DFT (PBEsol) gives C$_{2}$MoV (space group #166) a formation energy of -0.24 eV/atom.